[r²SCAN] orthorhombic lithium cuprate(011) (Immm, #71): r2SCAN energy change on adsorption of H₂ without dissociation = -0.09 eV